{"compound": "rhenium triboride (ReB3)", "space_group": "R-3m", "method": "PBEsol", "unit cell volume (hexagonal axes, Z = 6) [Å³]": 215.5}
{"compound": "rock-salt NaF", "space_group": "Fm-3m", "method": "PET-MAD-S 1.6 (machine-learned potential)", "unit-cell volume (Z = 4) [Å³]": 97.17, "volume per atom [Å³]": 12.15}
{"compound": "stannite Cu2HgSiTe4", "space_group": "I-42m", "method": "r2SCAN+rVV10", "unit cell volume [Å³]": 440.6, "number of formula units Z": 2}
{"compound": "ZrNbSi2Sb2", "space_group": "P4mm", "method": "PET-OMat-S (machine-learned potential)", "unit cell volume (6 atoms) [Å³]": 117.1, "volume per atom [Å³]": 19.51}
{"compound": "AlB2-type chromium diboride", "method": "r2SCAN+rVV10", "unit-cell volume (Z = 1) [Å³]": 23.34, "volume per atom [Å³]": 7.780}
{"compound": "La-Ru-Au compound La6RuAu2", "space_group": "P2_1/c", "method": "r2SCAN", "conventional cell volume [Å³]": 581.0, "number of formula units Z": 2}
{"compound": "Li2CdSnTe4", "space_group": "I-42m", "method": "HSE06", "unit-cell volume [Å³]": 525.7, "number of formula units Z": 2}
{"compound": "Nd8PaO4(AsO4)7", "space_group": "P1", "method": "r2SCAN", "unit-cell volume (48 atoms) [Å³]": 647.0}
{"compound": "Nb-W-Co compound NbWCo6", "space_group": "P-6m2", "method": "PBE", "unit-cell volume [Å³]": 94.45, "number of atoms in the cell": 8}
{"compound": "platinum palladium germanide (PtPdGe)", "space_group": "P4/nmm", "method": "PBEsol", "unit cell volume (6 atoms) [Å³]": 91.41, "volume per atom [Å³]": 15.24}
{"compound": "polarite (BiPd)", "method": "SevenNet-l3i5 (machine-learned potential)", "conventional cell volume [Å³]": 704.0, "number of formula units Z": 16}
{"compound": "rock-salt ZnO", "space_group": "Fm-3m", "method": "PBE+D3(BJ)", "unit-cell volume [Å³]": 78.97, "number of atoms in the cell": 8}
{"compound": "holmium cobalt antimonide (HoCo2Sb2)", "space_group": "I4/mmm", "method": "PBE", "unit cell volume [Å³]": 194.2, "number of atoms in the cell": 10}
{"compound": "hafnium niobium titanium silicide (HfNb2TiSi8)", "space_group": "Amm2", "method": "MACE-MPA-0 (machine-learned potential)", "volume of the conventional unit cell [Å³]": 362.9, "number of atoms in the cell": 24, "volume per atom [Å³]": 15.12}
{"compound": "TaV3Co2", "space_group": "Fmm2", "method": "HSEsol", "cell volume V (Z = 4) [Å³]": 303.8}
{"compound": "Be4SiC3", "space_group": "P-4m2", "method": "r2SCAN", "unit cell volume [Å³]": 244.2, "number of formula units Z": 4}